Calculated properties

[r2SCAN] V3Mn [#63]: real dielectric function ε_1(633 nm) = 1.9, imaginary permittivity ε″ at 633 nm = 26
[r2SCAN] Ba2NiZn3Ge4 [#115]: real dielectric function ε_1(633 nm) = 3.7, imaginary permittivity ε″ at 633 nm = 13
[r2SCAN+rVV10] LaAtBr [#63]: real dielectric function ε_1(633 nm) = 2.7, imaginary permittivity ε″ at 633 nm = 2.4
[r2SCAN] Sr3Au2Zn3 [#63]: real dielectric function ε_1(633 nm) = -10, imaginary permittivity ε″ at 633 nm = 8.7